## F3 Hg1 K1 in Pm-3m, hole transport
HSE06 + SOC results
thermoelectric power at 900 K and a carrier density of 1e+18 cm⁻³: 764 μV/K
thermoelectric power at 900 K and a carrier density of 1e+19 cm⁻³: 566 μV/K
thermoelectric power at 900 K and a carrier density of 1e+20 cm⁻³: 367 μV/K
thermoelectric power at 900 K and a carrier density of 1e+21 cm⁻³: 169 μV/K

## CuAu-ordered copper indium diselenide, n-type carriers
r2SCAN + SOC results
remark: The undoped crystal's own electrons and holes change the coefficient by 10 μV/K or more up to 10¹⁸ per cm³ at 300 K, up to 10¹⁹ at 600 K and up to 10¹⁹ at 900 K, and the second set's often at heavier doping and lower temperature too. Those values hang on the gap, and on giving electrons and holes the same relaxation time. r2SCAN usually makes a gap too narrow
thermoelectric power at 900 K and a carrier density of 1e+18 cm⁻³: -59 μV/K
thermoelectric power at 900 K and a carrier density of 1e+19 cm⁻³: -83 μV/K

## O5 Si1 Zn2 in Imm2, n-type carriers
HSE06 + SOC results
thermoelectric power at 900 K and a carrier density of 1e+18 cm⁻³: -553 μV/K
thermoelectric power at 900 K and a carrier density of 1e+19 cm⁻³: -356 μV/K
thermoelectric power at 900 K and a carrier density of 1e+20 cm⁻³: -171 μV/K

## Ge3(PO4)F3 in P1, electrons
r2SCAN + SOC results
thermoelectric power at 900 K and a carrier density of 1e+18 cm⁻³: -762 μV/K
thermoelectric power at 900 K and a carrier density of 1e+19 cm⁻³: -564 μV/K
thermoelectric power at 900 K and a carrier density of 1e+20 cm⁻³: -366 μV/K
thermoelectric power at 900 K and a carrier density of 1e+21 cm⁻³: -174 μV/K

## K1 Sm1 Te2 in R-3m, hole transport
HSE results
thermoelectric power at 900 K and a carrier density of 1e+18 cm⁻³: 645 μV/K
thermoelectric power at 900 K and a carrier density of 1e+19 cm⁻³: 447 μV/K
thermoelectric power at 900 K and a carrier density of 1e+20 cm⁻³: 254 μV/K
thermoelectric power at 900 K and a carrier density of 1e+21 cm⁻³: 96 μV/K

## cesium hexafluoronickelate(IV) in Fm-3m, hole transport
r2SCAN+U + SOC results
remark: The holes are so heavy that they may hop rather than move in bands, which the calculation assumes
thermoelectric power at 900 K and a carrier density of 1e+18 cm⁻³: 927 μV/K
thermoelectric power at 900 K and a carrier density of 1e+19 cm⁻³: 728 μV/K
thermoelectric power at 900 K and a carrier density of 1e+20 cm⁻³: 530 μV/K
thermoelectric power at 900 K and a carrier density of 1e+21 cm⁻³: 333 μV/K

## ZnSnF6 in R-3, holes
r2SCAN + SOC results
thermoelectric power at 900 K and a carrier density of 1e+18 cm⁻³: 864 μV/K
thermoelectric power at 900 K and a carrier density of 1e+19 cm⁻³: 665 μV/K
thermoelectric power at 900 K and a carrier density of 1e+20 cm⁻³: 467 μV/K
thermoelectric power at 900 K and a carrier density of 1e+21 cm⁻³: 267 μV/K

## In1 Nb2 Rh2 Sb1 in I-42d, hole transport
HSE06 + SOC results
thermoelectric power at 900 K and a carrier density of 1e+18 cm⁻³: 410 μV/K
thermoelectric power at 900 K and a carrier density of 1e+19 cm⁻³: 414 μV/K
thermoelectric power at 900 K and a carrier density of 1e+20 cm⁻³: 234 μV/K
thermoelectric power at 900 K and a carrier density of 1e+21 cm⁻³: 94 μV/K

## Na3As-type rubidium antimonide, n-type carriers
HSE06 + SOC results
thermoelectric power at 900 K and a carrier density of 1e+18 cm⁻³: -272 μV/K
thermoelectric power at 900 K and a carrier density of 1e+19 cm⁻³: -214 μV/K
thermoelectric power at 900 K and a carrier density of 1e+20 cm⁻³: -85 μV/K

## Nb3 S6 Sn1 in P6<sub>3</sub>22, hole transport
HSE06 + SOC results
thermoelectric power at 900 K and a carrier density of 1e+18 cm⁻³: 33 μV/K
thermoelectric power at 900 K and a carrier density of 1e+19 cm⁻³: 33 μV/K
thermoelectric power at 900 K and a carrier density of 1e+20 cm⁻³: 33 μV/K
thermoelectric power at 900 K and a carrier density of 1e+21 cm⁻³: 26 μV/K

## Ga1 Hf2 Ni2 Sb1 in I-42d, n-type carriers
HSE06 + SOC results
thermoelectric power at 900 K and a carrier density of 1e+18 cm⁻³: -158 μV/K
thermoelectric power at 900 K and a carrier density of 1e+19 cm⁻³: -304 μV/K
thermoelectric power at 900 K and a carrier density of 1e+20 cm⁻³: -268 μV/K
thermoelectric power at 900 K and a carrier density of 1e+21 cm⁻³: -106 μV/K

## CuC3N3H4Br in P-1, holes
r2SCAN + SOC results
remark: The holes are so heavy that they may hop rather than move in bands, which the calculation assumes
thermoelectric power at 900 K and a carrier density of 1e+18 cm⁻³: 851 μV/K
thermoelectric power at 900 K and a carrier density of 1e+19 cm⁻³: 652 μV/K
thermoelectric power at 900 K and a carrier density of 1e+20 cm⁻³: 454 μV/K
thermoelectric power at 900 K and a carrier density of 1e+21 cm⁻³: 255 μV/K

## S2 Tl1 Y1 in R-3m, hole transport
r2SCAN + SOC results
thermoelectric power at 900 K and a carrier density of 1e+18 cm⁻³: 525 μV/K
thermoelectric power at 900 K and a carrier density of 1e+19 cm⁻³: 330 μV/K
thermoelectric power at 900 K and a carrier density of 1e+20 cm⁻³: 153 μV/K

## Au1 La1 O1 in P4/nmm, hole transport
r2SCAN + SOC results
remark: The undoped crystal's own electrons and holes change the coefficient by 10 μV/K or more up to 10¹⁹ per cm³ at 600 K and up to 10²⁰ at 900 K, and the second set's often at heavier doping and lower temperature too. Those values, of which some even have their sign reversed, hang on the gap, and on giving electrons and holes the same relaxation time. r2SCAN usually makes a gap too narrow. HSE06 gives these bands a gap of 0.34 eV
thermoelectric power at 900 K and a carrier density of 1e+18 cm⁻³: -143 μV/K
thermoelectric power at 900 K and a carrier density of 1e+19 cm⁻³: -22 μV/K
thermoelectric power at 900 K and a carrier density of 1e+20 cm⁻³: 284 μV/K
thermoelectric power at 900 K and a carrier density of 1e+21 cm⁻³: 167 μV/K

## Nb1 Pd2 Sn2 Y1 in Pmn2<sub>1</sub>, n-type carriers
r2SCAN + SOC results
remark: The undoped crystal's own electrons and holes change the coefficient by 10 μV/K or more up to 10¹⁹ per cm³ at 600 K and up to 10²⁰ at 900 K, and the second set's often at heavier doping and lower temperature too. Those values hang on the gap, and on giving electrons and holes the same relaxation time. HSE06 gives these bands a gap of 0.54 eV
thermoelectric power at 900 K and a carrier density of 1e+18 cm⁻³: -87 μV/K
thermoelectric power at 900 K and a carrier density of 1e+19 cm⁻³: -155 μV/K
thermoelectric power at 900 K and a carrier density of 1e+20 cm⁻³: -285 μV/K
thermoelectric power at 900 K and a carrier density of 1e+21 cm⁻³: -138 μV/K

## K2CuNbSe4 in Fddd, electrons
HSE06 + SOC results
thermoelectric power at 900 K and a carrier density of 1e+18 cm⁻³: -730 μV/K
thermoelectric power at 900 K and a carrier density of 1e+19 cm⁻³: -531 μV/K
thermoelectric power at 900 K and a carrier density of 1e+20 cm⁻³: -334 μV/K
thermoelectric power at 900 K and a carrier density of 1e+21 cm⁻³: -143 μV/K

## Ba1 La2 O5 Pt1 in P4/mbm, hole transport
r2SCAN + SOC results
thermoelectric power at 900 K and a carrier density of 1e+18 cm⁻³: 795 μV/K
thermoelectric power at 900 K and a carrier density of 1e+19 cm⁻³: 597 μV/K
thermoelectric power at 900 K and a carrier density of 1e+20 cm⁻³: 399 μV/K
thermoelectric power at 900 K and a carrier density of 1e+21 cm⁻³: 201 μV/K

## LaSe2 in P21/c, holes
HSE06 + SOC results
thermoelectric power at 900 K and a carrier density of 1e+18 cm⁻³: 330 μV/K
thermoelectric power at 900 K and a carrier density of 1e+19 cm⁻³: 445 μV/K
thermoelectric power at 900 K and a carrier density of 1e+20 cm⁻³: 259 μV/K
thermoelectric power at 900 K and a carrier density of 1e+21 cm⁻³: 70 μV/K

## CdAsP in I212121, electrons
HSE06 + SOC results
thermoelectric power at 900 K and a carrier density of 1e+18 cm⁻³: -541 μV/K
thermoelectric power at 900 K and a carrier density of 1e+19 cm⁻³: -347 μV/K
thermoelectric power at 900 K and a carrier density of 1e+20 cm⁻³: -170 μV/K

## Ba1 O2 Sr1 Te2 Zn2 in P3m1, n-type carriers
r2SCAN + SOC results
thermoelectric power at 900 K and a carrier density of 1e+18 cm⁻³: -530 μV/K
thermoelectric power at 900 K and a carrier density of 1e+19 cm⁻³: -342 μV/K
thermoelectric power at 900 K and a carrier density of 1e+20 cm⁻³: -213 μV/K
thermoelectric power at 900 K and a carrier density of 1e+21 cm⁻³: -114 μV/K

## Ge1 Se1 Sn4 Te4 in R3m, n-type carriers
HSE06 + SOC results
thermoelectric power at 900 K and a carrier density of 1e+18 cm⁻³: -53 μV/K
thermoelectric power at 900 K and a carrier density of 1e+19 cm⁻³: -138 μV/K
thermoelectric power at 900 K and a carrier density of 1e+20 cm⁻³: -213 μV/K

## NaSH in P21/m, electrons
HSE06 + SOC results
thermoelectric power at 900 K and a carrier density of 1e+18 cm⁻³: -512 μV/K
thermoelectric power at 900 K and a carrier density of 1e+19 cm⁻³: -316 μV/K
thermoelectric power at 900 K and a carrier density of 1e+20 cm⁻³: -145 μV/K

## As1 Cu1 In2 S2 in I-4m2, n-type carriers
HSE06 + SOC results
thermoelectric power at 900 K and a carrier density of 1e+18 cm⁻³: -290 μV/K
thermoelectric power at 900 K and a carrier density of 1e+19 cm⁻³: -168 μV/K

## Mg3Si2O5(OH)4 in P31m, electrons
r2SCAN + SOC results
thermoelectric power at 900 K and a carrier density of 1e+18 cm⁻³: -552 μV/K
thermoelectric power at 900 K and a carrier density of 1e+19 cm⁻³: -355 μV/K
thermoelectric power at 900 K and a carrier density of 1e+20 cm⁻³: -170 μV/K

## Ba1 In2 La2 S7 in Pbam, n-type carriers
r2SCAN + SOC results
thermoelectric power at 900 K and a carrier density of 1e+18 cm⁻³: -498 μV/K
thermoelectric power at 900 K and a carrier density of 1e+19 cm⁻³: -305 μV/K
thermoelectric power at 900 K and a carrier density of 1e+20 cm⁻³: -149 μV/K

## Ca3Si2O7 in P21/c, holes
HSE06 + SOC results
thermoelectric power at 900 K and a carrier density of 1e+18 cm⁻³: 771 μV/K
thermoelectric power at 900 K and a carrier density of 1e+19 cm⁻³: 573 μV/K
thermoelectric power at 900 K and a carrier density of 1e+20 cm⁻³: 375 μV/K
thermoelectric power at 900 K and a carrier density of 1e+21 cm⁻³: 180 μV/K

## tetragonal lanthanum niobate, hole transport
HSE06 + SOC results
thermoelectric power at 900 K and a carrier density of 1e+18 cm⁻³: 862 μV/K
thermoelectric power at 900 K and a carrier density of 1e+19 cm⁻³: 663 μV/K
thermoelectric power at 900 K and a carrier density of 1e+20 cm⁻³: 465 μV/K
thermoelectric power at 900 K and a carrier density of 1e+21 cm⁻³: 266 μV/K

## aluminum antimonide in P4<sub>2</sub>/mnm, n-type carriers
HSE06 + SOC results
thermoelectric power at 900 K and a carrier density of 1e+18 cm⁻³: -558 μV/K
thermoelectric power at 900 K and a carrier density of 1e+19 cm⁻³: -365 μV/K
thermoelectric power at 900 K and a carrier density of 1e+20 cm⁻³: -198 μV/K
thermoelectric power at 900 K and a carrier density of 1e+21 cm⁻³: -109 μV/K

## Ca4 N4 Ti1 in P-1, hole transport
r2SCAN + SOC results
thermoelectric power at 900 K and a carrier density of 1e+18 cm⁻³: 789 μV/K
thermoelectric power at 900 K and a carrier density of 1e+19 cm⁻³: 591 μV/K
thermoelectric power at 900 K and a carrier density of 1e+20 cm⁻³: 393 μV/K
thermoelectric power at 900 K and a carrier density of 1e+21 cm⁻³: 204 μV/K

## lanthanum oxyorthosilicate in C2/c, n-type carriers
r2SCAN + SOC results
thermoelectric power at 900 K and a carrier density of 1e+18 cm⁻³: -606 μV/K
thermoelectric power at 900 K and a carrier density of 1e+19 cm⁻³: -408 μV/K
thermoelectric power at 900 K and a carrier density of 1e+20 cm⁻³: -214 μV/K
thermoelectric power at 900 K and a carrier density of 1e+21 cm⁻³: -33 μV/K

## Bi2 Mg2 Sr1 in P-3m1, hole transport
HSE06 + SOC results
thermoelectric power at 900 K and a carrier density of 1e+18 cm⁻³: 73 μV/K
thermoelectric power at 900 K and a carrier density of 1e+19 cm⁻³: 317 μV/K
thermoelectric power at 900 K and a carrier density of 1e+20 cm⁻³: 158 μV/K

## Ge1 O1 Se1 in P2<sub>1</sub>/c, hole transport
r2SCAN + SOC results
thermoelectric power at 900 K and a carrier density of 1e+18 cm⁻³: 777 μV/K
thermoelectric power at 900 K and a carrier density of 1e+19 cm⁻³: 579 μV/K
thermoelectric power at 900 K and a carrier density of 1e+20 cm⁻³: 381 μV/K
thermoelectric power at 900 K and a carrier density of 1e+21 cm⁻³: 188 μV/K